First-principles data

r²SCAN gives HfF4 (C2/c) an E_form of -4.1 eV/atom. Experimentally, HfF4 (C2/c) has a formation enthalpy of -1931.8 kJ/mol, or -4.0044 eV/atom (298 K).
PBE predicts that Pd2TeI2 (P-6m2, No. 187) has an E_form of -0.3 eV/atom.
PET-MAD-S 1.6 (machine-learned potential) gives ScAlN2 (P3m1, No. 156) an E_form of -1.7 eV/atom.
r²SCAN predicts that GdTeI6 (P1) has an E_form of -0.8 eV/atom.
r²SCAN gives Li2FeS2 (P21/m) an E_form of -1.1 eV/atom.
r²SCAN gives Rb2Br3ClF2 (P4mm, No. 99) an E_form of -1.5 eV/atom.
PBE gives PbS (Ima2, No. 46) an E_form of -0.4 eV/atom. Experimentally, PbS (cubic, Fm-3m) has a formation enthalpy of -0.509 eV/atom (298 K).
r2SCAN+U gives La2MgCoO6 (R-3, No. 148) an E_form of -2.9 eV/atom.
PBE predicts that Al3GaAs4 (P-43m, No. 215) has an E_form of -0.4 eV/atom.
HSEsol gives MgInPTe (Cc, No. 9) an E_form of -0.6 eV/atom.
r²SCAN predicts that CuFe2InSe4 (I-42m, No. 121) has an E_form of -0.4 eV/atom.
PBEsol gives Sr2Zn3 (Immm, No. 71) an E_form of -0.2 eV/atom.